DFT results

With PET-OMat-S (machine-learned potential), we obtain for Ni2RuTaO6 [R3] a unit-cell volume (hexagonal axes) of 325.6 Å³ and a number of formula units Z of 3.
With DFT-PBE, we obtain for β-lead tellurite a unit cell volume of 376.0 Å³ and a number of formula units Z of 4.
With DFT-r2SCAN, we obtain for niobium monocarbide [P63mc] a cell volume of 225.2 Å³ and a number of formula units Z of 8.
Calculations on barium nickelate [Pm-3m] with DFT-r2SCAN yield a unit cell volume of 59.97 Å³ and a number of atoms in the cell of 5.
Calculations on rutile vanadium dioxide with DFT-PBE yield a conventional cell volume of 59.63 Å³, a number of formula units Z of 2 and a volume per atom of 9.939 Å³.
Calculations on Cs2CuSb [Cmcm] with r²SCAN+rVV10 yield a volume of the unit cell (Z = 4) of 624.3 Å³.
Calculations on Pd4CuH2 [C2/m] with DFT-r2SCAN yield a unit cell volume (14 atoms) of 153.9 Å³ and a volume per atom of 10.99 Å³.
With DFT-PBEsol, we obtain for CoPtSi4 [R-3m] a unit cell volume (hexagonal axes) of 509.3 Å³ and a number of atoms in the cell of 36.
With DFT-r2SCAN, we obtain for RhCo2Ni2Al5 [P4/mmm] a cell volume of 118.7 Å³ and a number of formula units Z of 1.
With DFT (LDA), we obtain for Ba2AlTaO6 [Fm-3m] a volume of the unit cell of 487.1 Å³, a number of atoms in the cell of 40 and a volume per atom of 12.18 Å³.
With DFT-r2SCAN, we obtain for lutetium monogermanide [Cmcm] a cell volume V (Z = 4) of 167.6 Å³.
With r²SCAN+rVV10, we obtain for Na2InBr3 [P4/nmm] a cell volume V (12 atoms) of 342.7 Å³.
Calculations on Sr3CaMn2O6 [Cm] with PBE+U yield a unit cell volume (24 atoms) of 359.8 Å³.
Calculations on SnHfMoS6 [P3m1] with r²SCAN+rVV10 yield a unit-cell volume of 189.4 Å³ and a number of formula units Z of 1.
Calculations on GaAlAs2 [Cm] with GFN1-xTB (tight binding) yield a volume of the unit cell (24 atoms) of 547.2 Å³.
Calculations on TiSi2C3 [P63mc] with SevenNet-0 (machine-learned potential) yield a volume of the conventional unit cell (12 atoms) of 135.3 Å³.
With DFT-r2SCAN, we obtain for Sr2GdO4 [Pbam] a unit cell volume of 225.1 Å³, a number of formula units Z of 2 and a volume per atom of 16.08 Å³.
Calculations on K4Zr5O12 [P-3m1] with DFT-HSE06 yield a volume of the unit cell (Z = 1) of 306.2 Å³.
With PET-OMat-S (machine-learned potential), we obtain for RuTeSe [Pmn21] a unit cell volume of 126.4 Å³ and a number of atoms in the cell of 6.
Calculations on MgNb3Ru4 [I4/mmm] with DFT-r2SCAN yield a unit-cell volume of 246.4 Å³ and a number of atoms in the cell of 16.
Calculations on KRbH2I4 [I422] with MACE-MPA-0 (machine-learned potential) yield a cell volume V (16 atoms) of 608.4 Å³ and a volume per atom of 38.03 Å³.
Calculations on LaY2C4S [Immm] with DFT-r2SCAN yield a cell volume V (16 atoms) of 270.1 Å³.
With r²SCAN+U+rVV10, we obtain for BiCuF6 [C2/m] a unit cell volume (16 atoms) of 195.8 Å³ and a volume per atom of 12.24 Å³.
With r²SCAN+rVV10, we obtain for sodium fluoride [Cmme] a cell volume (152 atoms) of 2090 Å³ and a volume per atom of 13.75 Å³.